DFT results

With r2SCAN+rVV10, we obtain for Sn₃As₂Te₆ (space group P3̄, No. 147) an electrons per atom (filled shells, Sn 5s) of 1.9, a band centre from the Fermi level (filled shells, Sn 5s) of -6.75 eV, an electrons per atom (filled shells, Sn 5p) of 1.9, a band centre from the Fermi level (filled shells, Sn 5p) of -4.55 eV, an electrons per atom (filled shells, As 4s) of 1.8 and a band centre from the Fermi level (filled shells, As 4s) of -11.90 eV.
With r2SCAN+rVV10, we obtain for ammoniated mercury (Hg(NH₂)Cl) (space group Pmma, No. 51) an electrons per atom (filled shells, Cl 3p) of 5.7 and a band centre from the valence band top (filled shells, Cl 3p) of -1.33 eV.
With r2SCAN+rVV10, we obtain for La₆Ge₂Te₃S (space group C2/m, No. 12) an electrons per atom (filled shells, Ge 4p) of 3.0, a band centre from the Fermi level (filled shells, Ge 4p) of -1.37 eV, an electrons per atom (filled shells, Te 5s) of 1.6, a band centre from the Fermi level (filled shells, Te 5s) of -11.81 eV, an electrons per atom (filled shells, Te 5p) of 4.4 and a band centre from the Fermi level (filled shells, Te 5p) of -3.53 eV.
With DFT (r2SCAN), we obtain for SrAg₂Ga₆ (space group Immm, No. 71) an electrons per atom (filled shells, Ag 4d) of 9.7, a band centre from the Fermi level (filled shells, Ag 4d) of -5.31 eV, an electrons per atom (filled shells, Ga 4s) of 1.1, a band centre from the Fermi level (filled shells, Ga 4s) of -6.66 eV, an electrons per atom (filled shells, Ga 4p) of 2.3 and a band centre from the Fermi level (filled shells, Ga 4p) of -3.24 eV.
With DFT (r2SCAN), we obtain for zinc diselenite (ZnSe₂O₅) (space group Pbcn, No. 60) an electrons per atom (filled shells, Zn 3d) of 9.9, a band centre from the valence band top (filled shells, Zn 3d) of -4.44 eV, an electrons per atom (filled shells, Se 4p) of 2.0, a band centre from the valence band top (filled shells, Se 4p) of -5.10 eV, an electrons per atom (filled shells, O 2p) of 4.8 and a band centre from the valence band top (filled shells, O 2p) of -3.10 eV.
With r2SCAN+rVV10, we obtain for Pd3SnTe (space group Pmmn) an electrons per atom (filled shells, Pd 4d) of 9.3, a band centre from the Fermi level (filled shells, Pd 4d) of -3.04 eV, an electrons per atom (filled shells, Sn 5s) of 1.4, a band centre from the Fermi level (filled shells, Sn 5s) of -7.74 eV, an electrons per atom (filled shells, Sn 5p) of 2.5 and a band centre from the Fermi level (filled shells, Sn 5p) of -3.82 eV.
Calculations on C₂₄H₂₈I₂N₄Pd (space group P1̄, No. 2) with r2SCAN+rVV10 yield an electrons per atom (filled shells, C 2p) of 2.8, a band centre from the valence band top (filled shells, C 2p) of -5.17 eV, an electrons per atom (filled shells, I 5p) of 5.4 and a band centre from the valence band top (filled shells, I 5p) of -1.11 eV.
Calculations on C17H16N2O4 (space group P-1) with r2SCAN+rVV10 yield an electrons per atom (filled shells, N 2p) of 3.3 and a band centre from the valence band top (filled shells, N 2p) of -6.06 eV.
With r2SCAN+rVV10, we obtain for KHg₂RhCl₈ (space group P1̄, No. 2) an electrons per atom (filled shells, Cl 3p) of 5.5 and a band centre from the valence band top (filled shells, Cl 3p) of -2.48 eV.
With DFT (r2SCAN), we obtain for AuIn (space group P6₃/mmc, No. 194) an electrons per atom (filled shells, Au 5d) of 9.6, a band centre from the Fermi level (filled shells, Au 5d) of -4.99 eV, an electrons per atom (filled shells, In 5s) of 1.4, a band centre from the Fermi level (filled shells, In 5s) of -5.33 eV, an electrons per atom (filled shells, In 5p) of 2.0 and a band centre from the Fermi level (filled shells, In 5p) of -3.43 eV.
Calculations on Y₆PtGe₂Se₃ (space group C2/m, No. 12) with r2SCAN+rVV10 yield an electrons per atom (filled shells, Y 4d) of 2.0, a band centre from the Fermi level (filled shells, Y 4d) of -2.93 eV, an electrons per atom (filled shells, Pt 5d) of 9.0, a band centre from the Fermi level (filled shells, Pt 5d) of -3.60 eV, an electrons per atom (filled shells, Ge 4s) of 1.4 and a band centre from the Fermi level (filled shells, Ge 4s) of -8.16 eV.
Calculations on PtSnF₆ (space group C2/m, No. 12) with r2SCAN+rVV10 yield an electrons per atom (filled shells, Pt 5d) of 8.3, a band centre from the valence band top (filled shells, Pt 5d) of -1.03 eV, an electrons per atom (filled shells, Sn 5s) of 0.5, a band centre from the valence band top (filled shells, Sn 5s) of -8.36 eV, an electrons per atom (filled shells, Sn 5p) of 0.7 and a band centre from the valence band top (filled shells, Sn 5p) of -6.04 eV.
With r2SCAN+rVV10, we obtain for AgAuTe₂S₂ (space group P2/c, No. 13) an electrons per atom (filled shells, Te 5p) of 4.1, a band centre from the Fermi level (filled shells, Te 5p) of -3.36 eV, an electrons per atom (filled shells, S 3p) of 4.5 and a band centre from the Fermi level (filled shells, S 3p) of -3.89 eV.
With r2SCAN+rVV10, we obtain for Cs4Au2BiAs (space group Amm2) an electrons per atom (filled shells, Cs 5p) of 6.0, a band centre from the valence band top (filled shells, Cs 5p) of -9.90 eV, an electrons per atom (filled shells, Au 5d) of 9.8, a band centre from the valence band top (filled shells, Au 5d) of -3.81 eV, an electrons per atom (filled shells, Bi 6s) of 1.8 and a band centre from the valence band top (filled shells, Bi 6s) of -10.17 eV.
With DFT (r2SCAN), we obtain for SbAs₃ (space group Pmmn, No. 59) an electrons per atom (filled shells, As 4p) of 3.3 and a band centre from the Fermi level (filled shells, As 4p) of -3.80 eV.
With DFT (r2SCAN), we obtain for Ba₃Mg₇Sn₄ (space group C2/m, No. 12) an electrons per atom (filled shells, Ba 5p) of 6.0, a band centre from the Fermi level (filled shells, Ba 5p) of -13.78 eV, an electrons per atom (filled shells, Sn 5s) of 1.7, a band centre from the Fermi level (filled shells, Sn 5s) of -7.23 eV, an electrons per atom (filled shells, Sn 5p) of 4.3 and a band centre from the Fermi level (filled shells, Sn 5p) of -1.87 eV.